Within r2SCAN, ordered NiIn0.5Ga0.5 (space group P63/mmc) is found to have a resistivity × MFP, worst axis of 13.8 ×10⁻¹⁶ Ω m².
Within r²SCAN+rVV10, InTeS2 (space group R-3m) is found to have a resistivity × MFP, worst axis of 74.4 ×10⁻¹⁶ Ω m².
Within r2SCAN, SrAu2Ga3 (space group C2/m) is found to have a resistivity × MFP, worst axis of 24.2 ×10⁻¹⁶ Ω m².
Within r2SCAN, Ba4Cu3In (space group Pmm2) is found to have a resistivity × MFP, worst axis of 45.1 ×10⁻¹⁶ Ω m².